Simulation summary

We ran HSE on Al3AsSb2 (P3m1) (external pressure of 0.5 GPa) and found that its theoretical Eg is 1.13 eV. We ran AMSET without the carriers' screening of phonons (r2SCAN's bands fitted to HSE06's, with spin-orbit coupling) on AlCdCuTe3 (Cm) and found that its hole mobility at 600 K (AMSET) is 44 cm² V⁻¹ s⁻¹, its maximum p-type power factor at 600 K from AMSET is 15.0 μW/(cm K²), its Seebeck coefficient calculated with AMSET at 600 K and a hole concentration of 10¹⁹ cm⁻³ is 335 μV/K, its p-type zT_max at 600 K for an assumed κ_lat is 0.47, its AMSET hole mobility along the second-best axis at 600 K is 32 cm² V⁻¹ s⁻¹ and its 1/τ_POP (holes, pure crystal, 600 K) is 81.2 per ps. We ran r2SCAN+rVV10 on Ca2LaTe4Y (P2/m) and found that its ε2 at 0.5 eV excluding the intraband (Drude) term is 0.96, its ε2 at 0.75 eV excluding the intraband (Drude) term is 6.5, its ε2 at 1 eV excluding the intraband (Drude) term is 3.4, its ε2 at 1.25 eV excluding the intraband (Drude) term is 1.7, its ε2 at 1.5 eV excluding the intraband (Drude) term is 1.7 and its ε2 at 2 eV excluding the intraband (Drude) term is 1.8. When Mn2GeBr6 (P-31m) (P-31m order with 33% unlike pairs) is calculated with HLE16, the largest single-site spin moment (m_max) is 4.645 Bohr magnetons. When Ag5Au12Ba2 (R-3m) is calculated with r²SCAN, the reflectance at a wavelength of 450 nm is 43 %, the reflectance at a wavelength of 550 nm is 71 %, the reflectance at a wavelength of 633 nm is 75 % and the reflectance at a wavelength of 650 nm is 75 %. When LiWCl6 (P1) is calculated with r2SCAN+U+rVV10, the elastic tensor component C11 is 24.6 GPa, the elastic tensor component C12 is 10.0 GPa, the elastic tensor component C13 is 9.6 GPa, the elastic tensor component C22 is 25.7 GPa, the elastic tensor component C23 is 9.6 GPa and the elastic tensor component C33 is 26.1 GPa. When the (010) CdMgTe2 surface (Pmc2_1) (outermost layer CdTe, subsurface MgTe, from the bulk band edges) is calculated with r2SCAN+rVV10, the surface EA is 3.89 eV. When As4Cd2SiSn (I-4) is calculated with r2SCAN+rVV10, the energy spacing of the two uppermost valence bands is 0.03 eV. We ran r2SCAN+rVV10 on PSe3TeY (P-1) and found that its Pugh's ductility index (B/G) is 2.45, its longitudinal sound velocity is 2.86 km s⁻¹, its vt is 1.47 km s⁻¹, its mean sound velocity vm is 1.65 km s⁻¹, its Debye temperature θD is 162 K and its amorphous limit of the lattice thermal conductivity is 0.35 W/m-K. When PdSc4Zn3 (P4/mmm) is calculated with r²SCAN, the average Bader charge of Sc is 1.49 e, the average Bader charge of Pd is -1.75 e and the average Bader charge of Zn is -1.40 e. We ran r2SCAN with HSE06 band edges on V_F in AlBaF5 (P2_1/c) (4e site at (0.43, 0.62, 0.45), most favorable growth conditions for the defect) and found that its energy of formation for net charge +1 with the electron chemical potential at the VBM is -5.68 eV, its energy of formation for net charge 0 with the electron chemical potential at the VBM is 1.74 eV and its energy of formation for net charge -1 with the electron chemical potential at the VBM is 9.98 eV. When HfS8Sn2Zr (I-4m2) is calculated with GW (G₀W₀@r2SCAN), the theoretical maximum gap around the Fermi energy is 2.160 eV and the theoretical HOMO-LUMO energy gap ΔEHL is 2.160 eV. When CuGeSr (P6_3/mmc) is calculated with r²SCAN, the formation energy per atom is -0.47 eV atom⁻¹. We ran r²SCAN on Na2PtS2 (Cmc2_1) and found that its effective electron mass in the a direction is 0.28 m_e, its electron effective mass along the c axis is 1.5 m_e and its electron effective mass along the b axis is 5.3 m_e. When AgGa4IrSc2 (Amm2) is calculated with r²SCAN, the ε1 at 633 nm is 1.4 and the absorptive part ε2 of the complex permittivity for 633 nm light is 21. We ran r²SCAN on neutral V_O in HNdO (P4/nmm) (O-rich) and found that its energy of formation is 6.70 eV. We ran r2SCAN+SOC on Cl2HgITl (P2_1/m) and found that its valence-band spin splitting Δv is 0.00 meV, its α (VB spin splitting) is 0.00 eV Å, its conduction-band spin splitting is 0.00 meV and its CB spin-splitting coefficient α is 0.00 eV Å. We ran r2SCAN+rVV10 on SbSr2 (P4/nmm) and found that its theoretical min. direct gap is 0.50 eV and its theoretical SOC-corrected band gap is 0.24 eV. When the (010) Mg3MoN4 surface (Pmn2_1) is calculated with r²SCAN, the VBM depth below vacuum is 4.78 eV. When free carriers (electrons) in CaGeO8P2 (C2/c) is calculated with r2SCAN+SOC, the Seebeck coefficient at 600 K and a carrier concentration of 1e+18 cm⁻³ is -558 μV/K, the Seebeck coefficient at 600 K and a carrier concentration of 1e+19 cm⁻³ is -362 μV/K, the Seebeck coefficient at 600 K and a carrier concentration of 1e+20 cm⁻³ is -186 μV/K and the Seebeck coefficient at 600 K and a carrier concentration of 1e+21 cm⁻³ is -96 μV/K. When BaIn2La2Se7 (Pbam) is calculated with vdW-DF-cx, the lattice constant a is 12.036 Å, the cell parameter along the b axis is 12.822 Å and the lattice constant c is 4.190 Å. We ran DD-RSH-CAM on La2MgO6Zr (R3) and found that its theoretical Eg is 7.47 eV. When BaSb2S4 (P21/c) is calculated with r2SCAN+rVV10, the average Bader charge of Ba is 1.52 e, the average Bader charge of Sb is 1.25 e and the average Bader charge of S is -1.01 e. When O_i in Mg2O8Ti3 (P6_3mc) (growth conditions most conducive to defect formation) is calculated with r2SCAN with HSE06 band edges (remark: further charges may be stable), the energy of formation for net charge 0 with the electron chemical potential at the VBM is 2.76 eV and the energy of formation for net charge -1 with the electron chemical potential at the VBM is 5.89 eV.